Fr<sub>2</sub>PI<sub>3</sub>Br<sub>2</sub> [No. 8] | PBE0 | unit cell volume 775.4 Å³ | number of atoms in the cell 16 | volume per atom 48.46 Å³
CuPtWTi [No. 99] | PET-OMAD-S (machine-learned potential) | unit cell volume (Z = 1) 58.01 Å³